First-principles data

Calculations on a neutral Ca-on-Mn antisite in Ca2MnWN4 [Pmn21] (32-atom cell, from the pure elements) with r2SCAN+rVV10 (remark: doubtful: it includes the strain energy of another functional's geometry) yield a defect formation energy of -1.8 eV.
With DFT (r2SCAN), we obtain for a neutral Pt interstitial in ZrPt5As [P4/mmm] (28-atom cell, from the pure elements) a defect formation energy of 2.4 eV.
Calculations on a neutral Ag vacancy in Ag3Ga2AlSe6 [I-4] (site 2c at 0 0.5 0.25, Ag-rich) with DFT (r2SCAN) yield a defect formation energy of 0.8 eV.
Calculations on the neutral point defect Fe<sub>Ga</sub> in CFeGaMn<sub>2</sub> [P4/mmm, tetragonal] (30-atom simulation cell, with respect to the elemental phases) with DFT (r2SCAN) yield a defect formation energy of 0.7 eV.